Computed values

ordered In₂S₂Te₀.₅Se₀.₅ (Imm2) was studied in vdW-DF-cx (remark: doubtful: it includes the strain energy of another functional's geometry), where its formation energy equals -0.52 eV/atom.